Simulation summary

With DFT-PBEsol, we obtain for ZrPd$_{5}$In$_{4}$ (P4/mmm) a cell volume of 174.8 Å³ and a number of atoms in the cell of 10. With DFT-PBEsol, we obtain for GaAl$_{3}$As$_{4}$ (I$\bar{4}$2m) a cell volume of 366.1 Å³, a number of formula units Z of 2 and a volume per atom of 22.88 Å³. With DFT (LDA), we obtain for Mg$_{4}$CdNiO$_{6}$ (P2/m) a cell volume of 114.9 Å³, a number of formula units Z of 1 and a volume per atom of 9.579 Å³. Calculations on RbSbAsF$_{7}$ (P1) with r2SCAN+D3 yield a cell volume (Z = 1) of 177.1 Å³ and a volume per atom of 17.71 Å³.